formula	symmetry	system	theory	result
tetragonal Heusler SnRhMn<sub>2</sub>	-	-	PBEsol+DMFT at 600 K with a fixed double counting	magnetic ions' share of the states at the poorer edge of the gap by DMFT, taken as 0 if there is no gap or a wide band sets it 0.00 %; mean lasting moment of the Mn atoms by DMFT 3.52 μB
NaV4S8	Cm	double counting: fixed, bands: pbesol, kelvin: 600	PBEsol+DMFT at 600 K with a fixed double counting	magnetic ions' share of the states at the poorer edge of the gap by DMFT, taken as 0 if there is no gap or a wide band sets it 0.00 %
tetragonal CoYC	P4<sub>2</sub>/mmc	double counting: fixed, kelvin: 600	r2SCAN+DMFT at 600 K with a fixed double counting	magnetic ions' share of the states at the poorer edge of the gap by DMFT, taken as 0 if there is no gap or a wide band sets it 0.00 %
Co3Ge	Fm-3m	j: 0.7, double counting: fixed, bands: r2scan, kelvin: 600	r2SCAN+DMFT at 600 K with J = 0.7 eV and a fixed double counting	magnetic ions' share of the states at the poorer edge of the gap by DMFT, taken as 0 if there is no gap or a wide band sets it 0.00 %